DFT results

| formula | symmetry | case | theory | remark | result |
|---|---|---|---|---|---|
| WPt4Cu | C2/m | - | DFT (r2SCAN) | - | unscreened Drude plasma frequency ħω_p 6.03 eV; minimum unscreened plasma energy over polarizations 4.09 eV; plasmonic figure of merit −ε′/ε″ at 633 nm 0.22; solar absorptivity of the opaque material 32 %; daylight transmittance of a 10 nm film 16 %; spectral width of the hyperbolic regime 0.00 eV |
| Ag4TeO5 | I4/m | hole-type charge carriers | r2SCAN+SOC | The undoped crystal's own electrons and holes change the coefficient by 10 μV/K or more up to 10¹⁹ per cm³ at 300 K, up to 10²¹ at 600 K and up to 10²¹ at 900 K, and the second set's often at heavier doping and lower temperature too. Those values, of which some even have their sign reversed, hang on the gap, and on giving electrons and holes the same relaxation time. r2SCAN usually makes a gap too narrow. HSE06 gives these bands a gap of 0.86 eV | thermoelectric power at 300 K and a carrier density of 1e+18 cm⁻³ -155 uV/K; thermoelectric power at 300 K and a carrier density of 1e+19 cm⁻³ 117 uV/K; thermoelectric power at 300 K and a carrier density of 1e+20 cm⁻³ 257 uV/K; thermoelectric power at 300 K and a carrier density of 1e+21 cm⁻³ 144 uV/K |
| RbTl2TaSe4 | I-42m | - | r2SCAN+rVV10 | - | calculated smallest same-k valence-to-conduction gap with SOC 2.36 eV |
| C18H24N10O12Zn | P-1 | - | r2SCAN+SOC | - | E_g (r2SCAN+SOC) 3.03 eV |